Simulation summary

DFT-r2SCAN run on MnRhTe (space group F-43m) finished: net magnetic moment μ = 1.37 μB/atom
r²SCAN+rVV10 run on Rb3TlU2Te6 (space group C2/m) finished: net magnetic moment μ = 0.00 μB/atom
DFT-r2SCAN run on Ti3MoGa2 (space group P-3m1) finished: net magnetic moment μ = 0.00 μB/atom
r²SCAN+rVV10 run on Tl2RuCl6 (space group I4/mmm) finished: net magnetic moment μ = 0.00 μB/atom
DFT-r2SCAN run on KVN2 (space group Fd-3m) finished: net magnetic moment μ = 0.00 μB/atom
DFT-r2SCAN run on Cs4Tl2O (space group R-3m) finished: net magnetic moment μ = 0.10 μB/atom
r²SCAN+rVV10 run on C2H5Cu2N5O5S (space group P21/c) finished: net magnetic moment μ = 0.00 μB/atom
r²SCAN+rVV10 run on K4LiCe3Se8 (space group R-3m) finished: net magnetic moment μ = 0.06 μB/atom